Compound; Space group; Theory; Result
L21 NdAu₂In; -; DFT-r2SCAN; "dimensionless electron–phonon coupling (EPC) strength λ 1.07; percentage of the electron-phonon coupling constant λ from the three lowest branches 75 %; superconducting transition temperature neglecting 4f magnetic moments 2.4 K; anisotropic superconducting Tc neglecting 4f magnetic moments 2.5 K; Tc (McMillan, no 4f moments) 2.6 K; critical temperature Tc from the Allen–Dynes formula with the 4f electrons treated as nonmagnetic 2.8 K"
YIrSi₃; I4mm, No. 107; PBEsol + SOC; "dimensionless electron–phonon coupling (EPC) strength λ 0.38; percentage of the electron-phonon coupling constant λ from the three lowest branches 28 %; superconducting critical temperature Tc 0.21 K; anisotropic superconducting transition temperature 0.23 K; Tc^McMillan 0.25 K; Allen–Dynes Tc 0.26 K"